{"compound": "C54 TiGe2", "space_group": "Fddd", "method": "r2SCAN", "imaginary part of the interband dielectric function at 3 eV": 21, "imaginary part of the interband dielectric function at 5 eV": 16}
{"compound": "WFeRhPt", "space_group": "I-4m2, tetragonal", "method": "r2SCAN", "imaginary part of the interband dielectric function at 0.5 eV": 19, "imaginary part of the interband dielectric function at 0.75 eV": 29, "imaginary part of the interband dielectric function at 1 eV": 34, "imaginary part of the interband dielectric function at 1.25 eV": 32, "imaginary part of the interband dielectric function at 1.5 eV": 33, "imaginary part of the interband dielectric function at 2 eV": 33}
{"compound": "BaPtGe₂Si", "space_group": "I4mm, tetragonal", "method": "r2SCAN", "imaginary part of the interband dielectric function at 3 eV": 17, "imaginary part of the interband dielectric function at 5 eV": 8.0}
{"compound": "CuAu7Al2", "space_group": "I4/mmm", "method": "r2SCAN", "imaginary part of the interband dielectric function at 3 eV": 7.2, "imaginary part of the interband dielectric function at 5 eV": 4.2}
{"compound": "Sr₂NiIr₃As₄", "space_group": "P-4m2, tetragonal", "method": "r2SCAN", "imaginary part of the interband dielectric function at 3 eV": 7.6, "imaginary part of the interband dielectric function at 5 eV": 6.8}
{"compound": "YIr2B2", "space_group": "Fddd", "method": "r2SCAN", "imaginary part of the interband dielectric function at 0.5 eV": 40, "imaginary part of the interband dielectric function at 0.75 eV": 22, "imaginary part of the interband dielectric function at 1 eV": 16, "imaginary part of the interband dielectric function at 1.25 eV": 12, "imaginary part of the interband dielectric function at 1.5 eV": 9.1, "imaginary part of the interband dielectric function at 2 eV": 9.6}
{"compound": "Cu₅Au₂Al₂", "space_group": "C2/m, monoclinic", "method": "r2SCAN", "imaginary part of the interband dielectric function at 0.5 eV": 103, "imaginary part of the interband dielectric function at 0.75 eV": 67, "imaginary part of the interband dielectric function at 1 eV": 33, "imaginary part of the interband dielectric function at 1.25 eV": 20, "imaginary part of the interband dielectric function at 1.5 eV": 15, "imaginary part of the interband dielectric function at 2 eV": 13}
{"compound": "Sc₃Rh₃GeAs₂", "space_group": "P-62m, hexagonal", "method": "r2SCAN", "imaginary part of the interband dielectric function at 0.5 eV": 30, "imaginary part of the interband dielectric function at 0.75 eV": 9.0, "imaginary part of the interband dielectric function at 1 eV": 5.8, "imaginary part of the interband dielectric function at 1.25 eV": 9.0, "imaginary part of the interband dielectric function at 1.5 eV": 17, "imaginary part of the interband dielectric function at 2 eV": 14}